Q: What does DFT-r2SCAN give for La2AcHg in P4/mmm?
A: The energy above hull is 36 meV/atom, the cohesive energy is 3.26 eV/atom, the states at Fermi level is 1.19 per eV per atom, the unenhanced Sommerfeld coefficient is 11.16 mJ/(mol K²), the density is 8.45 g/cm³ and the formation energy with spin-orbit coupling is -0.318 eV/atom.

Task: estimate the PBEsol+DMFT result for the copper aluminum sulfide Cu3AlS4 in I-42m.
Answer: electronic heat capacity coefficient γ 15.792 mJ/(mol K²)

Task: estimate the PBEsol+DMFT result for NiCo6Ag in P4/mmm (at 9 GPa).
Answer: electronic heat capacity coefficient γ 177.76 mJ/(mol K²)

Task: estimate the DFT-r2SCAN result for CeEuV2O8 in I-4m2.
Answer: energy above hull 0.0 meV/atom, cohesive energy 6.35 eV/atom, states at Fermi level 0.89 per eV per atom, unenhanced Sommerfeld coefficient 25.1 mJ/(mol K²) and density 5.04 g/cm³

Q: What does DFT-r2SCAN give for the Zr-Ti-Co compound Zr2Ti2Co in C2/m?
A: The energy above hull is 103 meV/atom, the cohesive energy is 5.16 eV/atom, the states at Fermi level is 1.22 per eV per atom, the unenhanced Sommerfeld coefficient is 14.35 mJ/(mol K²) and the density is 6.13 g/cm³.

Q: What does DFT-r2SCAN give for the Zr-Pd-Sn compound ZrPd5Sn in P4/mmm?
A: The energy above hull is 30 meV/atom, the cohesive energy is 4.89 eV/atom, the states at Fermi level is 0.26 per eV per atom, the unenhanced Sommerfeld coefficient is 4.20 mJ/(mol K²), the density is 10.15 g/cm³ and the formation energy with spin-orbit coupling is -0.676 eV/atom.

Q: What does PBEsol+DMFT give for the Zr-Rh-Pd-Au compound ZrRhPdAu in Pmmm?
A: The electronic heat capacity coefficient γ is 1.728 mJ/(mol K²).

Q: What does DFT-r2SCAN give for the Y-Sc-Cu compound YScCu3 in Cmcm?
A: The energy above hull is 30 meV/atom, the cohesive energy is 4.19 eV/atom, the states at Fermi level is 0.68 per eV per atom, the unenhanced Sommerfeld coefficient is 8.05 mJ/(mol K²) and the density is 5.99 g/cm³.

Task: estimate the PBEsol+DMFT result for Ta2Mo in C2/m.
Answer: electronic heat capacity coefficient γ 6.045 mJ/(mol K²)

Task: estimate the PBEsol+DMFT result for the (0001) surface of NiSnSb in R-3m (14.1 Å film).
Answer: electronic heat capacity coefficient γ 4.989 mJ/(mol K²)

Task: estimate the DFT-r2SCAN result for the Sc-Zr-Ni compound Sc5ZrNi6 in Cmmm.
Answer: energy above hull 16 meV/atom, cohesive energy 4.93 eV/atom, states at Fermi level 0.68 per eV per atom, unenhanced Sommerfeld coefficient 19.3 mJ/(mol K²) and density 5.87 g/cm³

Q: What does DFT-r2SCAN give for the gadolinium yttrium oxide GdY15O24 in C2?
A: The isochoric heat capacity (50 K) is 96 J/(mol K), the isochoric heat capacity (100 K) is 316 J/(mol K), the isochoric heat capacity (200 K) is 652 J/(mol K), the isochoric heat capacity (298 K) is 808 J/(mol K), the isochoric heat capacity (600 K) is 944 J/(mol K) and the isochoric heat capacity (1000 K) is 976 J/(mol K).

Task: estimate the DFT-r2SCAN result for the Sr-Au compound SrAu2 in I4_1/amd.
Answer: energy above hull 32 meV/atom, cohesive energy 3.64 eV/atom, states at Fermi level 0.34 per eV per atom, unenhanced Sommerfeld coefficient 2.37 mJ/(mol K²), density 10.09 g/cm³ and formation energy with spin-orbit coupling -0.755 eV/atom

Task: estimate the r2SCAN, harmonic result for BP in P63mc.
Answer: ratio of the lowest phonon gap's upper edge to its lower (1 if there is no gap) by r2SCAN 1.26, zero-point energy by r2SCAN 102.5 meV per atom and vibrational entropy at 298 K by r2SCAN 19.2 J/(mol K)
Experimentally, BP (cubic, F-43m) has a standard entropy of 6.4 cal/(mol K) (298 K).

Task: estimate the PBEsol+DMFT result for the Ni-Bi-In compound NiBiIn4 in P4/mmm.
Answer: electronic heat capacity coefficient γ 6.306 mJ/(mol K²)

Q: What does DFT-r2SCAN give for the scandium germanide Sc2Ge5 in Pmmn?
A: The energy above hull is 45 meV/atom, the cohesive energy is 4.39 eV/atom, the states at Fermi level is 0.36 per eV per atom, the unenhanced Sommerfeld coefficient is 6.02 mJ/(mol K²) and the density is 5.84 g/cm³.

Q: What does DFT-r2SCAN give for LaIrIn4 in Pmma?
A: The energy above hull is 30 meV/atom, the cohesive energy is 3.99 eV/atom, the states at Fermi level is 0.26 per eV per atom, the unenhanced Sommerfeld coefficient is 3.72 mJ/(mol K²), the density is 9.27 g/cm³ and the formation energy with spin-orbit coupling is -0.541 eV/atom.

Task: estimate the DFT-r2SCAN result for monoclinic samarium oxymolybdate (Sm2MoO6).
Answer: vibrational entropy (50 K) 13.5 J/(mol K), vibrational entropy (100 K) 51.3 J/(mol K), vibrational entropy (200 K) 126.9 J/(mol K), vibrational entropy (298 K) 189.9 J/(mol K), vibrational entropy (600 K) 324.9 J/(mol K) and vibrational entropy (1000 K) 433.8 J/(mol K)

Task: estimate the DFT-r2SCAN result for the Nb-Ga-Sn compound Nb5Ga2Sn in Fmmm.
Answer: energy above hull 8 meV/atom, cohesive energy 5.50 eV/atom, states at Fermi level 0.67 per eV per atom, unenhanced Sommerfeld coefficient 12.56 mJ/(mol K²), density 8.53 g/cm³ and formation energy with spin-orbit coupling -0.364 eV/atom

Q: What does PBEsol+DMFT give for the Sc-Fe-In compound Sc4FeIn3 in P4/mmm?
A: The electronic heat capacity coefficient γ is 21.896 mJ/(mol K²).

Task: estimate the PBEsol+DMFT result for the Ta-Nb-Co-Al compound TaNbCo2Al4 in P-4m2.
Answer: electronic heat capacity coefficient γ 16.240 mJ/(mol K²)

Q: What does DFT-r2SCAN give for Zn2SiF8 in C2/m?
A: The isochoric heat capacity (50 K) is 34 J/(mol K), the isochoric heat capacity (100 K) is 94 J/(mol K), the isochoric heat capacity (200 K) is 174 J/(mol K), the isochoric heat capacity (298 K) is 216 J/(mol K), the isochoric heat capacity (600 K) is 256 J/(mol K) and the isochoric heat capacity (1000 K) is 267 J/(mol K).

Task: estimate the r2SCAN, quasi-harmonic to first order, at constant pressure, with the electrons' part, if any result for the Ca-Ga compound Ca3Ga5 in Cmcm.
Answer: heat capacity at constant pressure at 300 K by r2SCAN 196.8 J/(mol K)

Q: What does DFT-r2SCAN give for TaRh2Al in P4/mmm?
A: The lowest optical phonon at the zone centre (negative if imaginary) is 132.2 cm⁻¹, the mean linear thermal expansion coefficient at 300 K is 7.921 10⁻⁶/K, the mean Grüneisen parameter at 300 K is 2.101, the heat capacity at constant pressure at 300 K is 94.48 J/(mol K) and the entropy at 298.15 K is 122.64 J/(mol K).

Task: estimate the PBEsol+DMFT result for Ta5NbCd4 in Cmmm.
Answer: electronic heat capacity coefficient γ 10.88 mJ/(mol K²)

Task: estimate the DFT-r2SCAN result for the hafnium nickel antimonide HfNi15Sb4 in P4/mmm.
Answer: energy above hull 35 meV/atom, cohesive energy 4.48 eV/atom, states at Fermi level 0.76 per eV per atom, unenhanced Sommerfeld coefficient 35.6 mJ/(mol K²), density 10.2 g/cm³ and formation energy with spin-orbit coupling -0.165 eV/atom

Task: estimate the DFT-r2SCAN result for the La-Ni-In compound La4NiIn in P2_1/m.
Answer: energy above hull 41 meV/atom, cohesive energy 4.13 eV/atom, states at Fermi level 0.87 per eV per atom, unenhanced Sommerfeld coefficient 12.30 mJ/(mol K²) and density 6.60 g/cm³

Task: estimate the DFT-r2SCAN result for the Sr-Zn compound Sr3Zn8 in Immm.
Answer: energy above hull 6 meV/atom, cohesive energy 1.80 eV/atom, states at Fermi level 0.61 per eV per atom, unenhanced Sommerfeld coefficient 15.9 mJ/(mol K²) and density 5.20 g/cm³

Task: estimate the PBEsol+DMFT result for KCo2P2 in I4/mmm.
Answer: electronic heat capacity coefficient γ 6.380 mJ/(mol K²)

Task: estimate the PBEsol+DMFT result for HfZrVS6 in R3.
Answer: electronic heat capacity coefficient γ 50.256 mJ/(mol K²)

Task: estimate the r2SCAN+U result for the lithium lanthanum nickel oxide LiLa4NiO8 in Cmmm.
Answer: vibrational entropy (50 K) 25 J/(mol K), vibrational entropy (100 K) 91 J/(mol K), vibrational entropy (200 K) 224 J/(mol K), vibrational entropy (298 K) 329 J/(mol K), vibrational entropy (600 K) 549 J/(mol K) and vibrational entropy (1000 K) 721 J/(mol K)

Q: What does PBEsol+DMFT at 600 K with a fixed double counting give for the Ni-Cu compound NiCu7 in Fm-3m?
A: The magnetic ions' share of the states at the poorer edge of the gap by DMFT, taken as 0 if there is no gap or a wide band sets it is 0.00 % and the electronic heat capacity coefficient by DMFT is 7.12 mJ/(mol K²).